Calculated properties

crystal; symmetry; theory; result
Sn2BiTaO6; Pmm2; rev-vdW-DF2; "unit-cell volume (Z = 1) 165.7 Å³; volume per atom 16.57 Å³"
Mn2SiO4; Pnma; r²SCAN+U; "unit-cell volume 325.6 Å³; number of formula units Z 4"
rhombohedral KAsCO; R3m, #160; r²SCAN; unit-cell volume (hexagonal axes, Z = 3) 329.6 Å³
orthorhombic LaGaO3; Pnma; r²SCAN0; unit-cell volume (Z = 4) 231.8 Å³
orthorhombic In3BrCl2; Cmcm, #63; rev-vdW-DF2; "unit-cell volume 724.1 Å³; number of formula units Z 4"
monoclinic CuAgSn2Zn2Mn2Se8; C2, #5; HSE; "unit-cell volume (Z = 2) 842.0 Å³; volume per atom 26.31 Å³"
monoclinic Au4Ag2Li3; C2/m, #12; HISS; unit-cell volume (Z = 2) 297.7 Å³
orthorhombic GaAl5N6; Amm2, #38; PET-MAD-S 1.6 (machine-learned potential); unit-cell volume (Z = 2) 239.8 Å³
rhombohedral PdNi7; R-3m, #166; r²SCAN; "unit-cell volume (hexagonal axes, Z = 3) 269.0 Å³; volume per atom 11.21 Å³"
orthorhombic K3Mn2Tl; Cmce, #64; GGA-PBE; "unit-cell volume (Z = 8) 1911 Å³; volume per atom 39.82 Å³"
cubic FrCsPb2F6; Fm-3m, #225; B3LYP; "unit-cell volume 955.4 Å³; number of formula units Z 4"
Na2MnF4; Fmmm; MACE-MPA-0+D3(BJ) (machine-learned potential); "unit-cell volume 419.2 Å³; number of formula units Z 4"
monoclinic Zr4C2O; C2/m, #12; GGA-PBEsol; "unit-cell volume 198.0 Å³; number of atoms in the cell 14; volume per atom 14.14 Å³"
hexagonal WC; P-6m2; r²SCAN; "unit-cell volume 20.83 Å³; number of formula units Z 1"
trigonal MgBe7S5Se3; P3m1, #156; r²SCAN+SOC; "unit-cell volume (Z = 1) 262.7 Å³; volume per atom 16.42 Å³"
BaGaPO; P3m1; PBEsol+D3; "unit-cell volume 85.71 Å³; number of formula units Z 1"